r²SCAN predicts that Hf2Pt9Sb (P4/mmm) has an absorption of a small sphere in water (400 to 700 nm) of 7.5 μm²/μm³ and an absorption of a small sphere in water (700 to 1350 nm) of 2.6 μm²/μm³.

r²SCAN gives Sr2GeSi (P21/m) an absorption of a small sphere in water (400 to 700 nm) of 9.5 μm²/μm³ and an absorption of a small sphere in water (700 to 1350 nm) of 7.1 μm²/μm³.

r²SCAN predicts that Ca2RhGe2 (P4/mbm) has an absorption of a small sphere in water (400 to 700 nm) of 16 μm²/μm³ and an absorption of a small sphere in water (700 to 1350 nm) of 4.1 μm²/μm³.

r²SCAN predicts that Zr2Ni2Ga (Immm) has an absorption of a small sphere in water (400 to 700 nm) of 17 μm²/μm³ and an absorption of a small sphere in water (700 to 1350 nm) of 4.7 μm²/μm³.

r²SCAN gives Ba2Ir2Zn3Ga (Cm) an absorption of a small sphere in water (400 to 700 nm) of 19 μm²/μm³ and an absorption of a small sphere in water (700 to 1350 nm) of 6.5 μm²/μm³.

r²SCAN gives Ca2YCu9 (R-3m) an absorption of a small sphere in water (400 to 700 nm) of 28 μm²/μm³ and an absorption of a small sphere in water (700 to 1350 nm) of 3.5 μm²/μm³.

r²SCAN predicts that LaY4Al2 (R-3m) has an absorption of a small sphere in water (400 to 700 nm) of 15 μm²/μm³ and an absorption of a small sphere in water (700 to 1350 nm) of 4.9 μm²/μm³.

r²SCAN predicts that La6Sn2CO (Fm-3m) has an absorption of a small sphere in water (400 to 700 nm) of 16 μm²/μm³ and an absorption of a small sphere in water (700 to 1350 nm) of 9.5 μm²/μm³.

r²SCAN predicts that Nb2IrB2 (Immm) has an absorption of a small sphere in water (400 to 700 nm) of 13 μm²/μm³ and an absorption of a small sphere in water (700 to 1350 nm) of 4.2 μm²/μm³.

r²SCAN predicts that LiN (Immm) has an absorption of a small sphere in water (400 to 700 nm) of 53 μm²/μm³ and an absorption of a small sphere in water (700 to 1350 nm) of 6.1 μm²/μm³.

r²SCAN gives La2PtCu3As4 (P-4m2) an absorption of a small sphere in water (400 to 700 nm) of 15 μm²/μm³ and an absorption of a small sphere in water (700 to 1350 nm) of 5.8 μm²/μm³.

r²SCAN+rVV10 gives InAsTe3 (P21/m) an absorption of a small sphere in water (400 to 700 nm) of 8.1 μm²/μm³ and an absorption of a small sphere in water (700 to 1350 nm) of 1.7 μm²/μm³.

r²SCAN gives CaMg4Rh2 (P4_2/mnm) an absorption of a small sphere in water (400 to 700 nm) of 20 μm²/μm³ and an absorption of a small sphere in water (700 to 1350 nm) of 5.1 μm²/μm³.

r²SCAN predicts that ScMg2Cu9 (R-3m) has an absorption of a small sphere in water (400 to 700 nm) of 22 μm²/μm³ and an absorption of a small sphere in water (700 to 1350 nm) of 2.6 μm²/μm³.

r²SCAN gives V6AlP (Pm-3) an absorption of a small sphere in water (400 to 700 nm) of 10 μm²/μm³ and an absorption of a small sphere in water (700 to 1350 nm) of 3.9 μm²/μm³.

r²SCAN predicts that ScNi6Sn6 (P6/mmm) has an absorption of a small sphere in water (400 to 700 nm) of 13 μm²/μm³ and an absorption of a small sphere in water (700 to 1350 nm) of 5.4 μm²/μm³.

r²SCAN gives Ba2Pt4In3 (Cmce) an absorption of a small sphere in water (400 to 700 nm) of 20 μm²/μm³ and an absorption of a small sphere in water (700 to 1350 nm) of 5.8 μm²/μm³.

r²SCAN predicts that Ti9ZnIn2 (P4/mmm) has an absorption of a small sphere in water (400 to 700 nm) of 15 μm²/μm³ and an absorption of a small sphere in water (700 to 1350 nm) of 3.8 μm²/μm³.

r²SCAN gives SrIrAgGe (P4/nmm) an absorption of a small sphere in water (400 to 700 nm) of 23 μm²/μm³ and an absorption of a small sphere in water (700 to 1350 nm) of 7.6 μm²/μm³.

r²SCAN gives CuAg2Au (P4/nmm) an absorption of a small sphere in water (400 to 700 nm) of 35 μm²/μm³ and an absorption of a small sphere in water (700 to 1350 nm) of 0.76 μm²/μm³.